Computed values

Q: What does r2SCAN give for MoMn4Zn [F-43m]?
A: The E above hull is 241 meV/atom, the cohesive energy is 3.14 eV/atom, the density of states at the Fermi level is 0.77 per eV per atom, the bare linear specific-heat coefficient γ_b is 10.86 mJ/(mol K²) and the ρ_calc is 8.18 g cm⁻³.

Q: What does r2SCAN give for Nb2Si [Pnma]?
A: The E above hull is 10 meV/atom, the cohesive energy is 6.49 eV/atom, the density of states at the Fermi level is 0.35 per eV per atom, the bare linear specific-heat coefficient γ_b is 2.49 mJ/(mol K²) and the ρ_calc is 7.18 g cm⁻³.

Task: estimate the r2SCAN result for ZrPd9Sn2 [P4/mmm].
Answer: E above hull 0.0 meV/atom, cohesive energy 4.71 eV/atom, density of states at the Fermi level 0.21 per eV per atom, bare linear specific-heat coefficient γ_b 5.9 mJ/(mol K²), ρ_calc 11.12 g cm⁻³ and formation enthalpy with spin-orbit coupling -0.617 eV/atom

Task: estimate the r2SCAN result for CaRhAs2 [Cmcm].
Answer: E above hull 92 meV/atom, cohesive energy 4.16 eV/atom, density of states at the Fermi level 0.35 per eV per atom, bare linear specific-heat coefficient γ_b 3.28 mJ/(mol K²) and ρ_calc 6.07 g cm⁻³

Task: estimate the r2SCAN result for CoPdP [P4/nmm].
Answer: E above hull 0.0 meV/atom, cohesive energy 4.62 eV/atom, density of states at the Fermi level 0.23 per eV per atom, bare linear specific-heat coefficient γ_b 1.62 mJ/(mol K²) and ρ_calc 8.75 g cm⁻³

Task: estimate the r2SCAN result for Sc3AgAl3Si2 [P-62m].
Answer: E above hull 13 meV/atom, cohesive energy 4.48 eV/atom, density of states at the Fermi level 0.55 per eV per atom, bare linear specific-heat coefficient γ_b 11.70 mJ/(mol K²) and ρ_calc 4.01 g cm⁻³

Q: What does r2SCAN give for EuPdPt [Imma]?
A: The E above hull is 0.0 meV/atom, the cohesive energy is 4.90 eV/atom, the density of states at the Fermi level is 0.85 per eV per atom, the bare linear specific-heat coefficient γ_b is 6.03 mJ/(mol K²), the ρ_calc is 12.94 g cm⁻³ and the formation enthalpy with spin-orbit coupling is -0.904 eV/atom.

Task: estimate the r2SCAN result for La2Ag3Au4 [Fmmm].
Answer: E above hull 56 meV/atom, cohesive energy 3.89 eV/atom, density of states at the Fermi level 0.56 per eV per atom, bare linear specific-heat coefficient γ_b 11.79 mJ/(mol K²), ρ_calc 11.87 g cm⁻³ and formation enthalpy with spin-orbit coupling -0.535 eV/atom

Q: What does r2SCAN give for Y4Ni4Ga [C2/m]?
A: The E above hull is 13 meV/atom, the cohesive energy is 4.68 eV/atom, the density of states at the Fermi level is 0.72 per eV per atom, the bare linear specific-heat coefficient γ_b is 15.21 mJ/(mol K²) and the ρ_calc is 6.34 g cm⁻³.

Q: What does r2SCAN give for Zr3FeIr2 [Cmmm]?
A: The E above hull is 78 meV/atom, the cohesive energy is 6.65 eV/atom, the density of states at the Fermi level is 0.65 per eV per atom, the bare linear specific-heat coefficient γ_b is 9.18 mJ/(mol K²), the ρ_calc is 11.33 g cm⁻³ and the formation enthalpy with spin-orbit coupling is -0.646 eV/atom.

Q: What does r2SCAN give for BaMg7Al5 [Imm2]?
A: The E above hull is 22 meV/atom, the cohesive energy is 2.55 eV/atom, the density of states at the Fermi level is 0.38 per eV per atom, the bare linear specific-heat coefficient γ_b is 11.6 mJ/(mol K²) and the ρ_calc is 2.59 g cm⁻³.

Task: estimate the r2SCAN+rVV10 result for Ta2Te3 [C2/m].
Answer: E above hull 0.0 meV/atom, cohesive energy 5.26 eV/atom, density of states at the Fermi level 0.32 per eV per atom, bare linear specific-heat coefficient γ_b 3.75 mJ/(mol K²), ρ_calc 9.34 g cm⁻³ and formation enthalpy with spin-orbit coupling -0.418 eV/atom

Q: What does r2SCAN give for La2Cr3Si4 [P21/c]?
A: The E above hull is 209 meV/atom, the cohesive energy is 4.46 eV/atom, the density of states at the Fermi level is 0.38 per eV per atom, the bare linear specific-heat coefficient γ_b is 8.10 mJ/(mol K²) and the ρ_calc is 4.97 g cm⁻³.

Task: estimate the r2SCAN result for Pt8Zn [I4/mmm].
Answer: E above hull 10 meV/atom, cohesive energy 5.39 eV/atom, density of states at the Fermi level 0.86 per eV per atom, bare linear specific-heat coefficient γ_b 18.36 mJ/(mol K²), ρ_calc 19.93 g cm⁻³ and formation enthalpy with spin-orbit coupling -0.169 eV/atom

Q: What does r2SCAN give for Ba2Au3Al [Pmm2]?
A: The E above hull is 43 meV/atom, the cohesive energy is 3.70 eV/atom, the density of states at the Fermi level is 0.58 per eV per atom, the bare linear specific-heat coefficient γ_b is 8.22 mJ/(mol K²), the ρ_calc is 8.68 g cm⁻³ and the formation enthalpy with spin-orbit coupling is -0.716 eV/atom.

Task: estimate the r2SCAN result for LaPdP [P-6m2].
Answer: E above hull 13 meV/atom, cohesive energy 5.23 eV/atom, density of states at the Fermi level 0.27 per eV per atom, bare linear specific-heat coefficient γ_b 1.89 mJ/(mol K²) and ρ_calc 7.22 g cm⁻³

Task: estimate the r2SCAN result for La2Au3Al4Sn [P-4m2].
Answer: E above hull 11 meV/atom, cohesive energy 4.34 eV/atom, density of states at the Fermi level 0.34 per eV per atom, bare linear specific-heat coefficient γ_b 7.9 mJ/(mol K²), ρ_calc 8.51 g cm⁻³ and formation enthalpy with spin-orbit coupling -0.793 eV/atom

Task: estimate the r2SCAN result for Sc2MgGa3 [Fmmm].
Answer: E above hull 52 meV/atom, cohesive energy 3.56 eV/atom, density of states at the Fermi level 0.46 per eV per atom, bare linear specific-heat coefficient γ_b 6.48 mJ/(mol K²) and ρ_calc 4.85 g cm⁻³

Q: What does r2SCAN give for Cu7Ag [Pmmm]?
A: The E above hull is 60 meV/atom, the cohesive energy is 3.71 eV/atom, the density of states at the Fermi level is 0.28 per eV per atom, the bare linear specific-heat coefficient γ_b is 5.28 mJ/(mol K²) and the ρ_calc is 9.39 g cm⁻³.

Q: What does r2SCAN give for LaSc5Rh4 [P4/mmm]?
A: The E above hull is 31 meV/atom, the cohesive energy is 5.42 eV/atom, the density of states at the Fermi level is 0.53 per eV per atom, the bare linear specific-heat coefficient γ_b is 12.4 mJ/(mol K²) and the ρ_calc is 6.70 g cm⁻³.

Task: estimate the r2SCAN result for Ti4Pt2In5 [P2/m].
Answer: E above hull 33 meV/atom, cohesive energy 4.33 eV/atom, density of states at the Fermi level 0.35 per eV per atom, bare linear specific-heat coefficient γ_b 9.0 mJ/(mol K²), ρ_calc 9.13 g cm⁻³ and formation enthalpy with spin-orbit coupling -0.503 eV/atom

Q: What does r2SCAN+rVV10 give for RbCuScTe3 [Cmcm]?
A: The E above hull is 9 meV/atom, the cohesive energy is 3.78 eV/atom, the density of states at the Fermi level is 0.40 per eV per atom, the bare linear specific-heat coefficient γ_b is 5.64 mJ/(mol K²), the ρ_calc is 5.27 g cm⁻³ and the formation enthalpy with spin-orbit coupling is -1.000 eV/atom.

Q: What does r2SCAN give for CaCu8Sn3 [P3m1]?
A: The E above hull is 126 meV/atom, the cohesive energy is 3.60 eV/atom, the density of states at the Fermi level is 0.28 per eV per atom, the bare linear specific-heat coefficient γ_b is 8.0 mJ/(mol K²), the ρ_calc is 8.09 g cm⁻³ and the formation enthalpy with spin-orbit coupling is -0.013 eV/atom.

Task: estimate the r2SCAN result for SrMgIr2Si [P4/nmm].
Answer: E above hull 0.0 meV/atom, cohesive energy 5.20 eV/atom, density of states at the Fermi level 0.22 per eV per atom, bare linear specific-heat coefficient γ_b 2.60 mJ/(mol K²), ρ_calc 9.27 g cm⁻³ and formation enthalpy with spin-orbit coupling -0.681 eV/atom